{"formula": "tetragonal V3W4Mo", "sg": "No. 123", "xc": "r²SCAN", "shear modulus [GPa]": 92.2, "Young's modulus [GPa]": 248, "Poisson ratio": 0.35, "density [g/cm³]": 13.8, "hydrostatic bulk modulus [GPa]": 270, "universal anisotropy index": 0.46}
{"formula": "triclinic Cd6Si6O17(OH)2", "sg": "No. 2", "xc": "r²SCAN", "energy above hull [meV/atom]": 1, "cohesive energy [eV/atom]": 5.06, "density [g/cm³]": 4.47}
{"formula": "hexagonal DyCuGe", "sg": "No. 186", "xc": "r²SCAN", "energy of formation [eV/atom]": -0.78}
{"formula": "tetragonal Au3Pd", "sg": "No. 139", "case": "same cell size and shape as Au3Cu", "xc": "EAM (force field)", "elastic constant C44 [GPa]": 64.44, "Poisson's ratio (Hill average)": 0.401, "longitudinal speed of sound in a polycrystal [km/s]": 3.769, "transverse speed of sound in a polycrystal [km/s]": 1.534, "elastic Debye temperature [K]": 206.4}
{"formula": "orthorhombic ordered Ge0.125Si0.875", "sg": "No. 25", "case": "boron at the silicon position (site 2 of 5), sublattice concentration 1/28", "xc": "HSE", "calculated widest gap near the Fermi level [eV]": 0.666, "calculated gap between filled and empty levels [eV]": 0.000}
{"formula": "tetragonal DyNi2B2C", "sg": "No. 139", "xc": "r²SCAN", "highest phonon energy [meV]": 160}
{"formula": "tetragonal BaMg2Si2", "sg": "No. 139", "case": "holes", "xc": "HSE06 + spin-orbit coupling", "Seebeck coefficient at 600 K (doping 1e+18 per cm³) [μV/K]": 8, "Seebeck coefficient at 600 K (doping 1e+19 per cm³) [μV/K]": 8, "Seebeck coefficient at 600 K (doping 1e+20 per cm³) [μV/K]": 11, "Seebeck coefficient at 600 K (doping 1e+21 per cm³) [μV/K]": 25}
{"formula": "orthorhombic LaIrIn2 (001)", "sg": "No. 63", "case": "4.1-Å-thick slab", "xc": "r²SCAN", "mean distance to the nearest neighbour [Å]": 2.735, "distance between the film's outermost nuclei [Å]": 3.153, "shortest distance between two atoms [Å]": 2.696}